DFT results

r2SCAN meta-GGA gives rhombohedral CaLi4As2 in R-3m a total magnetic moment of 0.00 μB/formula unit.
DFT-LDA gives tetragonal Fe2OSe in P4/mmm (remark: not the ground state) a total magnetic moment of 5.54 μB/formula unit.
TPSS gives monoclinic MnTh2N3 in C2/m a total magnetic moment of 0.00 μB/formula unit.
DFT (PBE) gives monoclinic LuO2H2Cl in P21/m a total magnetic moment of 0.00 μB/formula unit.
r2SCAN+rVV10 predicts that AcPtBi in F-43m has a total magnetic moment of 0.00 μB/formula unit.
r2SCAN+rVV10 predicts that NaGaGe2Se6 in Cc has a total magnetic moment of 0.00 μB/formula unit.
r2SCAN+U gives trigonal MoPbKF6 in P-31c a total magnetic moment of 3.00 μB/formula unit.
r2SCAN meta-GGA predicts that rhombohedral PtCo in R3m (remark: another spin order may be lower) has a total magnetic moment of 2.26 μB/formula unit.
r2SCAN meta-GGA gives Li4Pd3Ag in P-6m2 a total magnetic moment of 0.00 μB/formula unit.
r2SCAN meta-GGA gives trigonal AgMg3Ca2As4 in P-3m1 a total magnetic moment of 0.00 μB/formula unit.
r2SCAN+U+rVV10 predicts that RbCuVCl6 in C2 has a total magnetic moment of 1.00 μB/formula unit.
r2SCAN meta-GGA predicts that rhombohedral NbAlCr2Se6 in R3 (remark: another spin order may be lower) has a total magnetic moment of 4.0 μB/formula unit.